Computed values

In3GaAs3Bi (P4/mmm) was studied in LDA, where its conventional cell volume equals 184.3 Å³ and its number of atoms in the cell equals 8.
Within r²SCAN, the Ba-Ag-Zn compound Ba5AgZn4 (P4/mmm) is found to have a conventional cell volume of 340.6 Å³ and a number of atoms in the cell of 10.
Within r²SCAN, GdPdGe (P-62m) is found to have a conventional cell volume (9 atoms) of 177.8 Å³.
Within r²SCAN, the lanthanum copper antimonide La4Cu5Sb8 (P4mm) is found to have a conventional cell volume (Z = 1) of 411.9 Å³.
Within vdW-DF-cx, fcc Cu is found to have a conventional cell volume of 45.93 Å³ and a number of atoms in the cell of 4.
Ga3AlP2Bi2 (Amm2) was studied in GGA-PBE, where its conventional cell volume equals 424.6 Å³ and its number of formula units Z equals 2.
Within r²SCAN, the Hg-Ga-Bi compound Hg2GaBi5 (Cm) (remark: doubtful: it relaxed to a cell whose proportions differ from the given one's by over 8%) is found to have a conventional cell volume (16 atoms) of 491.2 Å³.
Fe5Pd7 (C2/m) was studied in r²SCAN, where its conventional cell volume (24 atoms) equals 335.5 Å³.
Within r²SCAN, the barium lead sulfide BaPb2S3 (P-3m1) is found to have a conventional cell volume (Z = 1) of 172.4 Å³.
Within r²SCAN, the zirconium niobium gallium boride Zr3Nb2Ga3B (P63/mcm) is found to have a conventional cell volume (18 atoms) of 308.2 Å³.
Cs2Li2TiTe4 (C222) was studied in r²SCAN, where its conventional cell volume (18 atoms) equals 671.7 Å³ and its volume per atom equals 37.32 Å³.
ZrSiO4 (P-421m) was studied in rigid-ion Morse (force field), where its conventional cell volume equals 126.2 Å³ and its number of atoms in the cell equals 12.
Within r²SCAN, the Ca-Ni-Pb compound Ca8Ni3Pb (Pm) is found to have a conventional cell volume of 374.6 Å³ and a number of formula units Z of 1.
Within r²SCAN, the lanthanum manganese boride LaMn4B4 (P2/c) is found to have a conventional cell volume (Z = 2) of 211.3 Å³.
Within LDA, the magnesium zinc oxide MgZnO2 (P4/mmm) is found to have a conventional cell volume of 37.00 Å³, a number of formula units Z of 1 and a volume per atom of 9.250 Å³.
Within r²SCAN, the lanthanum aluminum tin antimonide La6Al14Sn20Sb19 (P-3m1) is found to have a conventional cell volume (59 atoms) of 1908 Å³.